DFT results

With r2SCAN+SOC, we obtain for hole carriers in BCa2ClN2 (space group Pnma, orthorhombic) a peak τ-scaled power factor σS²/τ at room temperature of 15 ×10¹⁰ W/(m K² s). Calculations on VNi5 (space group Cmmm) with DFT-r2SCAN yield an atomic volume of 10.7 Å³ per atom. Calculations on the GaSb/CdSe heterojunction grown on GaSb(110) with HSE06+SOC yield a valence band offset (GaSb relative to CdSe) of 1.47 eV, a computed band gap of GaSb of 0.593 eV and a computed band gap of CdSe of 1.39 eV. Calculations on a (110)-oriented surface of Bi2GeO5 (space group Cmc21, orthorhombic) (O termination above Bi and Ge, from the bulk band edges) with DFT-HSE06 yield an E_vac − E_VBM of 6.39 eV. With DFT-r2SCAN, we obtain for BiCa4ISe2 (space group I4/mmm, tetragonal) (on the lattice of Ca4BiTe2I) an avg. NN distance rNN of 3.164 angstrom and a mean Se-site bond distance (CN = 6) of 3.228 angstrom. With DFT-r2SCAN, we obtain for 119Sn Mössbauer spectroscopy of O12SnV4 (space group C2, monoclinic) a Sn Mössbauer shift δ (w.r.t. CaSnO3 or SnO2) of -0.03 mm/s, a Sn Mössbauer ΔEQ of 0.55 mm/s, a Vzz(Sn) of -6.61 ×10²¹ V/m² and a (Vxx − Vyy)/Vzz at the Sn site of 0.10. Calculations on MgPd6Zn5 (space group Cmmm) with DFT-r2SCAN yield a Pd 4d projected DOS at the Fermi level (states/eV per Pd atom) of 0.099 and a Zn 3d projected DOS at the Fermi level (states/eV per Zn atom) of 0.006. Calculations on a Hg dopant on an In site (Hg_In) in InMg2N4P (space group Pmn21, orthorhombic) (1 in 8) with MACE-MPA-0 (machine-learned potential) yield a ΔE_sub of 2.29 eV. Calculations on Nb5Zr (space group Cmmm, orthorhombic) with DFT-r2SCAN yield a stiffness matrix element C11 of 187 GPa, a stiffness matrix element C12 of 120 GPa, a stiffness matrix element C13 of 155 GPa, a stiffness matrix element C22 of 219 GPa, a stiffness matrix element C23 of 118 GPa and a stiffness matrix element C33 of 187 GPa. With DFT-r2SCAN, we obtain for ordered Hf0.25Ti0.75N (space group Pm-3m, cubic) an energy below which phonons contribute half of the electrical resistivity at 77 K of 19 meV. Calculations on Mo4Nd2O15 (space group P-1, triclinic) with DFT-r2SCAN (remark: 4f levels left out) yield an energy above the ground-state hull of 11 meV/atom and a mass density of 4.67 g/cc. Calculations on La3Au4Ga7 (space group C2/m) with DFT-r2SCAN yield a formation energy of -0.70 eV atom⁻¹. With DFT-PBEsol, we obtain for a (110)-oriented surface of MnN2Ni (space group I-42d, tetragonal) (4.5 Å film) a DOS within ~0.2 eV of EF of 0.614 states/eV per atom. Calculations on Ge2La6RhS14 (space group P1, triclinic) with DFT-r2SCAN yield a stiffness matrix element C44 of 34.5 GPa, a stiffness matrix element C55 of 36.3 GPa, a stiffness matrix element C66 of 35.5 GPa, a stiffness matrix element C14 of -0.2 GPa, a stiffness matrix element C15 of -0.9 GPa and a stiffness matrix element C16 of -0.9 GPa. Calculations on Al2CuRu (space group P63mc, hexagonal) with DFT-HSE06 (remark: doubtful) yield a DOS within ~0.2 eV of EF of 0.268 states/eV per atom. Calculations on the (201) surface of RuNbO4 (space group C2/m) (slab: large) with DFT-r2SCAN yield a r2SCAN-calculated fluorine adsorption energy ΔE_F of -0.75 eV. With r2SCAN+rVV10, we obtain for Cl4CuRbTl (space group P21/m, monoclinic) a density of states effective mass for electrons of 6.5 m₀, a conduction band effective density of states Nc at room temperature of 4.1e+20 cm⁻³, a CB1–CB2 separation within the CBM spin channel of 0.01 eV, a mh* of 2.8 m₀, a hole DOS effective mass of 6.6 m₀ and a valence-band effective DOS at room temperature of 4.2e+20 cm⁻³. With DFT-r2SCAN, we obtain for AuCaIn (space group Pnma, orthorhombic) an average on-site force constant of Ca of 55 N/m, an average on-site force constant of Au of 73 N/m and an average on-site force constant of In of 88 N/m. With DFT-PBEsol, we obtain for a (010)-oriented surface of HfPtSi2 (space group Pmn21, orthorhombic) (5.7 Å film) (remark: doubtful) a DOS within ~0.2 eV of EF of 0.432 states/eV per atom. Calculations on a (111)-oriented surface of GeHg2O4 (space group Fddd, orthorhombic) (Hg termination above O, from the bulk band edges) with DFT-r2SCAN yield an E_vac − E_VBM of 6.45 eV. With r2SCAN+U, we obtain for AlCa2CrO5 (space group Ima2, orthorhombic) a modulus of rigidity of 83.1 GPa, a modulus of elasticity in tension of 210 GPa, a Poisson's ratio σ of 0.26, a mass density of 3.75 g/cc, a bulk modulus B of 148 GPa and a universal anisotropy index A^U of 0.07. Calculations on BaPd12B6 (space group R-3m) with DFT-r2SCAN yield an unscreened Drude ħω_p of 3.21 eV, a minimum unscreened plasma energy over polarizations of 2.96 eV, a lowest-energy plasmon of 19.69 eV, a localized surface plasmon resonance quality factor −ε1/ε2 at 633 nm of 0.07, an absorptance averaged over the solar spectrum in the opaque limit of 42 % and a daylight transmittance of a 10 nm film of 27 %. Calculations on CsScMnI6 (space group P312) with DFT-r2SCAN (remark: doubtful) yield a hole effective mass mh* harmonically averaged over directions of 3.140 m₀. With HSE06+BSE, we obtain for calcium hexafluorosilicate (CaSiF6) (space group R-3, rhombohedral) (-2% uniaxial strain along [0001]) a median of the energy distribution of optical transitions of 13.37 eV. With r2SCAN+rVV10, we obtain for As2SbSn6Te3 (space group C2/m, monoclinic) a formation energy of -0.14 eV atom⁻¹. With DFT-HSE06, we obtain for EuAg2GaGe (space group I4mm) a lowest zone-center optical phonon frequency (negative if imaginary) of 54.48 cm^-1. Calculations on NaInCr2O8·2H2O (space group C2/m) with DFT-r2SCAN (remark: has imaginary modes) yield a lowest phonon frequency ω_min (imaginary shown as negative) of -150 cm^-1, a high-frequency edge of the phonon DOS of 3493 cm^-1 and a zone-center wavenumber νLO of the highest longitudinal mode of 3493 cm^-1. With r2SCAN+rVV10, we obtain for rutile RuO2(110) on top of PbFCl-type LaSF(001) a minimum atom–atom distance between film and substrate of 1.67 angstrom and an interface dipole potential of -0.125 eV. With DFT-HSE06, we obtain for SSe5W3 (space group Cmc21, orthorhombic) a computed smallest direct gap of 1.78 eV and a computed Eg (with SOC) of 1.58 eV. Calculations on n-type carriers in FLa2NSe (space group C2/m, monoclinic) with r2SCAN+SOC yield a 300 K Seebeck coefficient when doped to 1e+18 carriers per cubic centimeter of -558 μV K⁻¹, a 300 K Seebeck coefficient when doped to 1e+19 carriers per cubic centimeter of -362 μV K⁻¹ and a 300 K Seebeck coefficient when doped to 1e+20 carriers per cubic centimeter of -180 μV K⁻¹. Calculations on ordered Sn0.5Ge0.5S2 (space group P-42c, tetragonal) (on the lattice of SnGeSe4) with DFT (LDA) yield a computed Eg (direct) of 1.038 eV. Calculations on Hf4RhCu (space group P4/mmm) with DFT-PBEsol yield a DOS within ~0.4 eV of EF of 0.702 states/eV per atom.